F-43m AlSb(110) on Pca21 HfO2(110) by r2SCAN+rVV10 → work of separation 1.15 J/m², shortest distance across 1.79 Å, interface dipole 2.29 eV
Zn3Sn in P-1, no. 2 by r2SCAN → width of hyperbolic range 0.00 eV, mean interband ε2 from 800 to 2500 nm 52
CsBi2CuS4 in Cmc21 by r2SCAN+rVV10 → mean phonon frequency (Cs) 66 cm-1, mean phonon frequency (Bi) 72 cm-1, mean phonon frequency (Cu) 108 cm-1, mean phonon frequency (S) 196 cm-1
Rb2KMg2Cl7 in I4/mmm, no. 139 by r2SCAN+rVV10 → energy above hull 10 meV/atom, cohesive energy 3.58 eV/atom, density 2.66 g/cm³
CAsF5N2OSe2 in P21/c, no. 14 by r2SCAN+D3(BJ) → mean electron effective mass 4.12 m_e
lanthanum oxyselenide in P63/mmc, no. 194 by r2SCAN → electron mass (in the ab plane) 0.88 m_e, electron mass (along c) 1.1 m_e
Rb2CrCl5·H2O in Pnma by r2SCAN+U → bulk modulus 14 GPa
Cu2ZnSnSeS3 in P1, no. 1, Sb atom occupying a Sn lattice site by r2SCAN with HSE06 band edges → zero phonon line (hole capture at charge 0) 0.61 eV, relaxation energy (hole capture at charge 0) 0.18 eV, mean phonon energy (hole capture at charge 0) 25 meV, lower bound on the Huang Rhys factor (hole capture at charge 0) 7.3, classical barrier to nonradiative capture (hole capture at charge 0) 0.25 eV, emission peak if radiative (hole capture at charge 0) 0.43 eV
Ti4Cr2Si5 in Ibam by r2SCAN → states at the Fermi level per eV per atom of its element (Ti 3d) 0.76, states at the Fermi level per eV per atom of its element (Cr 3d) 0.90, states at the Fermi level per eV per atom of its element (Si 3p) 0.088
Y4Ni3C5 in C2/m by r2SCAN → shear modulus 57.0 GPa, Young's modulus 147 GPa, Poisson ratio 0.29, density 5.61 g/cm³, hydrostatic bulk modulus 117 GPa, universal anisotropy index 1.2
Hf5Si3 in I4/mcm, no. 140 by r2SCAN → formation energy -0.74 eV/atom; vs experiment: Hf5Si3 (P63/mcm): formation enthalpy -559 kJ/mol (298 K)
Ti2NbFe2Pd in I4/mmm, no. 139 by HSE06 → volume 13.9 Å³/atom
Rb2PaI6 in Fm-3m by r2SCAN+rVV10 → net magnetic moment 0.00 μB/atom
NiGeWO6 in Pbcn, no. 60 by r2SCAN+U → formation energy -1.88 eV/atom
Na3Mo2N5 in I41, no. 80 by r2SCAN → net magnetic moment 0.00 μB/atom
(C4H4N2)(C6H2O2F4) in P-1, no. 2 by r2SCAN+SOC → valence spin splitting 0.00 meV, valence spin splitting coefficient α 0.00 eV Å, conduction spin splitting 0.00 meV, conduction spin splitting coefficient α 0.00 eV Å
MoNAs in C2/m, no. 12 by HSE06 → formation energy 0.14 eV/atom
C10H10Cl6OZr in P-1 by r2SCAN+rVV10 shifted to the HSE06 gap → refractive index at long wavelengths 1.81, electronic permittivity 3.28, refractive index at 589 nm 1.87, birefringence at long wavelengths 0.187, birefringence at 589 nm 0.239, Abbe number 17
TiVI6 in P-31m, no. 162 by HSE06 → sizes of the largest moments within atomic spheres (V) 2.51 μB
La3ScAl8 in R3m, no. 160 by r2SCAN → bulk modulus 74 GPa
TiNbCo2Cu in Ama2, no. 40 by HSE06 (remark: doubtful: it includes the strain energy of another functional's geometry) → formation energy 0.09 eV/atom
YGaF6 in Fm-3m, no. 225, p-type transport by r2SCAN+SOC → Seebeck coefficient at 900 K (doping 1e+18 per cm³) 908 μV/K, Seebeck coefficient at 900 K (doping 1e+19 per cm³) 710 μV/K, Seebeck coefficient at 900 K (doping 1e+20 per cm³) 512 μV/K, Seebeck coefficient at 900 K (doping 1e+21 per cm³) 313 μV/K
Mg14CoCrO16 in Pmmm, no. 47 by r2SCAN+U → quadrupole coupling size (Cr) 9.99 MHz, highest NQR line (Cr) 5.00 MHz
chalcopyrite MgSnAs2, Sn on the As site by r2SCAN+rVV10 with HSE06 band edges → zero phonon line (hole capture at charge -1) 0.86 eV, relaxation energy (hole capture at charge -1) 0.17 eV, mean phonon energy (hole capture at charge -1) 25 meV, lower bound on the Huang Rhys factor (hole capture at charge -1) 6.8, classical barrier to nonradiative capture (hole capture at charge -1) 0.70 eV, emission peak if radiative (hole capture at charge -1) 0.69 eV
Y3Mg2CrS8 in R-3m by HSE06 → calculated least direct gap 2.47 eV
In2VTe4 in P-3m1, no. 164, at 600 K by r2SCAN+rVV10 → lattice thermal conductivity 2.6 W/(m K), isotopically pure lattice thermal conductivity 2.7 W/(m K), lattice thermal conductivity in 100 nm grains 1.8 W/(m K), lattice thermal diffusivity 2.1 mm²/s, isochoric heat capacity 1.25 MJ/(m³ K), heat capacity weighted anharmonic linewidth percent of frequency 2.6
amorphous Sb5Se95 by r2SCAN+rVV10 (remark: a learned potential made the glass) → density 4.30 g/cm³
orthorhombic BaPd(010)/rhombohedral ScBO3(10-14) interface by r2SCAN+rVV10 → shortest distance across 2.61 Å, interface dipole -0.79 eV
VPt3Zn2 in P4/mmm, no. 123, -1.6% biaxial strain in the (001) plane by r2SCAN → density of states within about 0.2 eV of the Fermi level 0.475 states/eV per atom, energy relative to the unstrained cell 7.382 meV/atom, mean in-plane stress, positive in tension -5.416 GPa
Fe2Sc2Sb2O9 in Pbam, no. 55 by r2SCAN+U+rVV10 → net magnetic moment 0.00 μB/atom
V3O5F3 in Cc, no. 9 by r2SCAN+U shifted to the HSE06 gap → refractive index at 589 nm (along b) 2.26, refractive index at 589 nm (nearly perpendicular to the ab plane) 2.34, refractive index at 589 nm (at 4° from a) 2.63
Sr3MgZn3 in Cmcm, no. 63 by r2SCAN → plasma frequency 3.22 eV, rms Fermi velocity 4.10 ×10⁵ m/s, resistivity times mean free path 22.0 ×10⁻¹⁶ Ω m², lowest plasma frequency 2.08 eV, highest plasma frequency 3.84 eV, resistivity times mean free path along best axis 16.6 ×10⁻¹⁶ Ω m²